Calculated properties

When a F-for-C substitution (F_C) in B1 hafnium(IV) carbide (1 in 16) is calculated with DFT (PBEsol), the density of states N(E) averaged over approximately E_F ± 0.4 eV is 0.197 states/eV per atom.
We ran DFT (PBEsol) on aluminium orthovanadate (No. 13) (at 3 GPa) and found that its lowest zone-center optical phonon frequency (negative if imaginary) is 137.2 cm^-1, its average high-frequency dielectric constant is 6.959 and its polarization-averaged long-wavelength refractive index is 2.638.
When Zr₂W₃TiC₆ (No. 99) is calculated with r2SCAN meta-GGA, the density of states N(E) averaged over approximately E_F ± 0.4 eV is 0.367 states/eV per atom.
When Fe₃Sb (No. 225) is calculated with r2SCAN meta-GGA, the imaginary dielectric function ε_2 (interband only) at 0.5 eV is 33, the imaginary dielectric function ε_2 (interband only) at 0.75 eV is 7.7, the imaginary dielectric function ε_2 (interband only) at 1 eV is 3.3, the imaginary dielectric function ε_2 (interband only) at 1.25 eV is 11, the imaginary dielectric function ε_2 (interband only) at 1.5 eV is 25 and the imaginary dielectric function ε_2 (interband only) at 2 eV is 22.
We ran r2SCAN+rVV10 on CeAg2SnBr8 (P2/m) and found that its average Ag Bader charge is 0.57 e, its average Ce Bader charge is 2.00 e, its average Sn Bader charge is 1.33 e and its average Br Bader charge is -0.56 e.
When S on P's site in CoP3 (Im-3) (in the growth that favours it most) is calculated with r2SCAN with HSE06 band edges (remark: further charges may be stable), the energy of formation for net charge +1 with the electron chemical potential at the VBM is 1.00 eV and the energy of formation for net charge -1 with the electron chemical potential at the VBM is 1.05 eV.
We ran HISS on TiRh₂Al₃ (No. 123) (-0.75% biaxial strain in the (001) plane) and found that its lowest zone-center optical phonon frequency (negative if imaginary) is 122.2 cm^-1.
When Cr₄Fe (No. 87) is calculated with r2SCAN meta-GGA, the cell parameter a is 6.298 angstrom, the cell parameter along the c axis is 2.843 angstrom, the mass density is 7.769 g/cm3 and the avg. NN distance r_NN is 2.431 angstrom.